{"compound": "MgGeO2", "space_group": "Cm", "method": "rev-vdW-DF2", "unit cell volume [Å³]": 194.4, "number of formula units Z": 4, "volume per atom [Å³]": 12.15}
{"compound": "Cr6PdRh", "space_group": "Pm-3", "method": "PET-OMat-S (machine-learned potential)", "volume of the unit cell [Å³]": 99.98, "number of formula units Z": 1}